DFT results

Compound & Symmetry & System & Functional & Remark & Result \\
\hline
Zr2P2O & C2/m, #12 & -3% equibiaxial strain in (100) & DFT (r2SCAN) & - & density of states within about 0.2 eV of the Fermi level 0.148 states/eV per atom; energy relative to the unstrained cell 25.61 meV/atom; mean in-plane stress, positive in tension -7.642 GPa \\
SrIr3Al2 & P6/mmm, #191 & - & SCAN+rVV10 & doubtful & density of states within about 0.2 eV of the Fermi level 0.518 states/eV per atom \\
TiRhCoPb & F-43m, #216 & - & DFT (LDA) & not the ground state & density of states within about 0.2 eV of the Fermi level 1.063 states/eV per atom; mean Fermi velocity 1.722 10⁵ m/s; spin polarisation near the Fermi level -22.99 %; largest spin moment on one atom 1.051 μB \\
Zr2PtAl3 & P3m1, #156 & using the Ti2PtAl3 cell parameters & DFT (r2SCAN) & - & density of states within about 0.2 eV of the Fermi level 0.711 states/eV per atom \\
Cs2IrCl2Br4 & I4/mmm & - & MS-PBEl & - & density of states within about 0.2 eV of the Fermi level 0.772 states/eV per atom; spin polarisation near the Fermi level -88.15 %; largest spin moment on one atom 0.619 μB \\
Mg2IrZnO6 & R3, #146 & shear strain of +4.5% between the [11-20] and [0001] directions & optB88-vdW & - & density of states within about 0.2 eV of the Fermi level 0.707 states/eV per atom \\
Cu5Ag & F-43m, #216 & - & DFT-PBEsol & - & density of states within about 0.2 eV of the Fermi level 0.327 states/eV per atom; Drude plasma energy (mean over directions) 6.961 eV; resistivity times mean free path, ρλ (mean over directions) 9.012 10⁻¹⁶ Ω m² \\
In4SbP3 & Pm-3m & - & HISS & doubtful: the k-mesh, or the interpolation on it, may be too coarse & density of states within about 0.2 eV of the Fermi level 0.330 states/eV per atom \\
TiCo4Ir3 & I4/mmm & at 9 GPa & DFT (r2SCAN) & doubtful: it relaxed to a cell whose proportions differ from the given one's by over 8% & density of states within about 0.2 eV of the Fermi level 0.738 states/eV per atom; spin polarisation near the Fermi level -44.28 %; largest spin moment on one atom 1.956 μB \\
La4YCu5 & P4/mmm, #123 & (110) slab, 7.5-Å-thick slab & DFT (r2SCAN) & - & density of states within about 0.2 eV of the Fermi level 0.875 states/eV per atom \\
SrCaAu2Zn & Imm2, #44 & - & DFT (LDA) & - & density of states within about 0.2 eV of the Fermi level 0.443 states/eV per atom \\
BaSnBi2 & Cmcm, #63 & +3% equibiaxial strain in (100) & DFT (LDA) & - & density of states within about 0.2 eV of the Fermi level 0.491 states/eV per atom \\